Task: estimate the DFT-PBE result for B1 RbCl.
Answer: cell volume V (8 atoms) 300.3 Å³

Q: What does r2SCAN+rVV10 give for ZnInBr3 [P1, no. 1]?
A: The cell volume V (10 atoms) is 309.9 Å³ and the volume per atom is 30.99 Å³.

Task: estimate the CHGNet 0.3.0+D3(BJ) (machine-learned potential) result for stannite-type Cu2CdSnS4.
Answer: cell volume V (Z = 2) 331.4 Å³

Task: estimate the DFT-PBEsol result for MgPtGa3 [I4mm, no. 107].
Answer: cell volume V (10 atoms) 175.3 Å³

Q: What does vdW-DF2 give for MgAlBF8 [Cm, no. 8]?
A: The cell volume V (Z = 2) is 290.6 Å³.

Task: estimate the DFT-r2SCAN result for MgZn7Se8 [F-43m].
Answer: cell volume V (64 atoms) 1482 Å³

Task: estimate the PET-OMat-S (machine-learned potential) result for CsRb2MgCl5 [Immm, no. 71].
Answer: cell volume V (Z = 2) 595.1 Å³

Q: What does DFT (LDA) give for Hf2SSe3 [P3m1, no. 156]?
A: The cell volume V is 270.6 Å³ and the number of formula units Z is 2.